Calculated properties

According to PBE, Zr2LiSi2 (P4/mbm, tetragonal) has a magnetic moment of 0.00 μ_B/atom. According to r2SCAN, KTlAl2O4 (P21) has a magnetic moment of 0.00 μ_B/atom. At the r2SCAN level, HgNpO4 (Cmmm) shows a magnetic moment of 0.00 μ_B/atom. At the PBE level, Co11Zr2 (R-3m, rhombohedral) shows a magnetic moment of 1.12 μ_B/atom. According to r2SCAN, InIr2Ca2 (C2/c, monoclinic) has a magnetic moment of 0.00 μ_B/atom. According to r2SCAN, NiCo2MnY2 (C2/m, monoclinic) has a magnetic moment of 0.84 μ_B/atom. At the r2SCAN level, Fe2CaSrO6 (R32, rhombohedral) shows a magnetic moment of 0.78 μ_B/atom. According to r2SCAN, Cu4AsTe3 (Cmm2) has a magnetic moment of 0.00 μ_B/atom. According to r2SCAN, Mn2CuNa3Te4 (Cm, monoclinic) has a magnetic moment of 0.00 μ_B/atom. According to r2SCAN, cubic Bi2Pt has a magnetic moment of 0.00 μ_B/atom. At the PBEsol level, VNbNa2O6 (R3, rhombohedral) shows a magnetic moment of 0.00 μ_B/atom. According to r2SCAN, ZnAu2Sc (Fm-3m, cubic) has a magnetic moment of 0.00 μ_B/atom. According to r2SCAN, PbLa3 (Pm-3m, cubic) has a magnetic moment of 0.28 μ_B/atom. At the PBE level, HgCsI (P63/mmc, hexagonal) shows a magnetic moment of 0.00 μ_B/atom. According to r2SCAN+U, Co3Ni2O8 (R-3m, rhombohedral) has a magnetic moment of 0.08 μ_B/atom. At the PBE level, IrF4 (Fdd2, orthorhombic) shows a magnetic moment of 0.20 μ_B/atom. At the PBE level, AuCuSe4 (P21/m, monoclinic) shows a magnetic moment of 0.00 μ_B/atom. According to r2SCAN+rVV10, KAgI2 (Cmc21) has a magnetic moment of 0.00 μ_B/atom. According to r2SCAN+rVV10, TaS3 (P-1, triclinic) has a magnetic moment of 0.00 μ_B/atom. At the r2SCAN level, NiZr3C4 (Immm, orthorhombic) shows a magnetic moment of 0.05 μ_B/atom. At the PBE level, ZnMgCa (Pnma, orthorhombic) shows a magnetic moment of 0.00 μ_B/atom. According to HSE06, ThBeO3 (Pm-3m, cubic) has a magnetic moment of 0.00 μ_B/atom. According to r2SCAN+rVV10, BeZnBr4 (I222, orthorhombic) has a magnetic moment of 0.00 μ_B/atom. According to PBE, ilmenite FeTiO3 (R-3) has a magnetic moment of 0.80 μ_B/atom. According to r2SCAN, LuCo2Si2 (I4/mmm) has a magnetic moment of 0.00 μ_B/atom. At the r2SCAN level, InCdMg2 (Fm-3m, cubic) shows a magnetic moment of 0.00 μ_B/atom. According to r2SCAN, Sn4Au3Li (P63mc, hexagonal) has a magnetic moment of 0.00 μ_B/atom. According to r2SCAN, ZnSrOTe (R3m, rhombohedral) has a magnetic moment of 0.00 μ_B/atom. According to r2SCAN+D4, POBr9 (P-1) has a magnetic moment of 0.00 μ_B/atom. According to r2SCAN, Ca3AsBr3 (Pm-3m, cubic) has a magnetic moment of 0.00 μ_B/atom. According to r2SCAN, BaInO2Cl (P4mm) has a magnetic moment of 0.00 μ_B/atom. According to HSE06, RbZnSb (P63/mmc) has a magnetic moment of 0.00 μ_B/atom.